Ca2MgNP (P4/mmm, #123); PBEsol; softest optical mode frequency at q = 0 (negative if unstable) 12.96 1/cm
Ag2In2TeSe3 (C2, #5), Ag_In, growth conditions giving the lowest defect formation energy; r²SCAN+rVV10 with HSE06 band edges (remark: further charges may be stable); formation energy E_f of the defect with charge 0 for a Fermi level at the top of the valence band 1.92 eV; formation energy E_f of the defect with charge -2 for a Fermi level at the top of the valence band 2.69 eV
ZnHgTe2 (P-4m2); SOGGA11-X; calculated energy gap 2.62 eV
C12H22N2O2S2 (P-1, #2); r²SCAN+rVV10; energy above the ground-state hull 124 meV atom⁻¹; cohesive energy (E_coh) 4.36 eV atom⁻¹; density ρ 1.44 g/cm³
zircon-type hafnium silicate, (Si_Hf + Va_Hf) complex; r2SCAN (remark: the host may rearrange around Si_Hf–v_Hf(+2); the host may rearrange around v_Hf(+2)); pairing energy (positive if bound) for Si_Hf^{×} + Va_Hf^{••} ⇌ (Si_Hf–Va_Hf)^{••} 2.30 eV
Y4Se3 (yttrium selenide) (Cmmm, #65); r2SCAN; phonon-limited resistivity at 300 K along the most conductive direction (r2SCAN) 62.37 μΩ·cm
AlGa3C2O2 (Fmm2, #42); MS2 (remark: doubtful: it includes the strain energy of another functional's geometry); energy relative to the composition-weighted average of Al2CO and Ga2CO in their P-4m2 forms -13.12 meV atom⁻¹
Ti4SnC3 (titanium tin carbide) (P63/mmc, #194); r2SCAN; avg. Bader charge (Ti) 1.65 e; avg. Bader charge (Sn) -0.85 e; avg. Bader charge (C) -1.91 e
RaB2H6 (R3m, #160); r²SCAN+rVV10; electron effective mass m* 0.94 m0
AgAlSeTe (I212121, #24); SOGGA; calculated energy gap 0.99 eV
C6H4N2S2 (P21/c, #14); r²SCAN+rVV10; N-site Vzz -8.44 ×10²¹ V/m²; EFG asymmetry (N) 0.16; magnitude of the N quadrupole coupling constant 4.17 MHz; highest NQR transition frequency for N 3.29 MHz; S-site Vzz 15.5 ×10²¹ V/m²; EFG asymmetry (S) 0.47
Li2ScPuTe4 (P2/m); r²SCAN+rVV10; energy above the ground-state hull 25 meV atom⁻¹; cohesive energy (E_coh) 3.98 eV atom⁻¹; density ρ 6.08 g/cm³; spin-orbit-corrected formation energy per atom -1.318 eV atom⁻¹